| formula | space group | functional | cell volume per atom [Å^3/atom] |
|---|---|---|---|
| Ga2Sb2Te5 | P-3m1, trigonal | rev-vdW-DF2 | 29.7 |
| PbCrVO5 | C2/c, monoclinic | r2SCAN+U | 13.2 |